Calculated properties

PBE+D3(BJ) gives FPTa (P3m1, #156) a conventional cell volume of 48.87 Å³, a number of atoms in the cell of 3 and a volume per atom of 16.29 Å³.
r2SCAN meta-GGA predicts that GaReSi (I4mm, #107) has a conventional cell volume (6 atoms) of 81.72 Å³ and a volume per atom of 13.62 Å³.
r2SCAN+D3(BJ) gives Hf₂S₂SeTe (Cm, #8) a conventional cell volume of 607.1 Å³ and a number of formula units Z of 4.
rev-vdW-DF2 predicts that Rb2Y2S3 (R-3m) has a conventional cell volume (hexagonal axes) of 626.9 Å³, a number of formula units Z of 3 and a volume per atom of 29.85 Å³.
r2SCAN+rVV10 predicts that In₂Se₃ (indium sesquiselenide) (Pna2₁, #33) has a conventional cell volume of 522.8 Å³ and a number of formula units Z of 4.
r2SCAN meta-GGA predicts that PtRhTa (Pnma, #62) has a conventional cell volume of 185.8 Å³ and a number of atoms in the cell of 12.
r2SCAN-L predicts that Ge₂MoSiTi₃W₂ (Amm2, #38) has a conventional cell volume (Z = 2) of 279.2 Å³ and a volume per atom of 15.51 Å³.
GFN1-xTB (tight binding) gives fcc copper a conventional cell volume (4 atoms) of 55.92 Å³.
r2SCANh gives O₄₀Pb₇PtTi₁₆ (Amm2, #38) a conventional cell volume (Z = 2) of 1784 Å³.
PET-OMat-S (machine-learned potential) gives AuIn₄Ni (P4/mmm, #123) a conventional cell volume of 134.1 Å³ and a number of formula units Z of 1.
DFT (PBEsol) predicts that Sc4In2AlN7 (R3m) has a conventional cell volume (hexagonal axes) of 468.5 Å³ and a number of formula units Z of 3.
r2SCAN+rVV10 gives Na3Sr3BiSb2 (P-62m) a conventional cell volume of 287.0 Å³, a number of atoms in the cell of 9 and a volume per atom of 31.89 Å³.
vdW-DF-cx gives Hg₂Mg₂SSe₃ (P3m1, #156) a conventional cell volume of 219.1 Å³ and a number of atoms in the cell of 8.
B1WC predicts that MgS₂Se₂Zn₃ (Cmm2, #35) has a conventional cell volume of 344.0 Å³, a number of formula units Z of 2 and a volume per atom of 21.50 Å³.
r2SCAN+U gives NiFe2SiO6 (R3) a conventional cell volume (hexagonal axes, 30 atoms) of 281.1 Å³ and a volume per atom of 9.370 Å³.
r2SCAN meta-GGA predicts that N₃RuTa₂ (P6̄2m, #189) has a conventional cell volume (Z = 1) of 66.45 Å³ and a volume per atom of 11.08 Å³.
r2SCAN meta-GGA gives Ag₃Ba₃CaPd₃Sr₂ (C2, #5) a conventional cell volume (24 atoms) of 733.1 Å³.
rigid-ion Morse (force field) gives O₉Sr₃Ti₂Zr (P3̄m1, #164) a conventional cell volume (Z = 1) of 191.9 Å³.
r2SCAN meta-GGA predicts that Lu4Ir2N (Fd-3m) has a conventional cell volume (112 atoms) of 2063 Å³.
HSE03 predicts that Pt₈Sn (I4/mmm, #139) has a conventional cell volume (18 atoms) of 280.5 Å³.
PET-OMAD-S (machine-learned potential) gives IrB2 (Pmmn) a conventional cell volume (Z = 2) of 56.07 Å³.
r2SCAN meta-GGA predicts that AlCuNi₆ (P4/mmm, #123) has a conventional cell volume (8 atoms) of 86.64 Å³.
r2SCAN meta-GGA gives AlB₂Zr₂ (P6̄m2, #187) a conventional cell volume of 72.70 Å³, a number of formula units Z of 1 and a volume per atom of 14.54 Å³.
r2SCAN+rVV10 predicts that Ba₃CsLi₃Pt₃ (P4/nmm, #129) has a conventional cell volume of 1223 Å³ and a number of formula units Z of 4.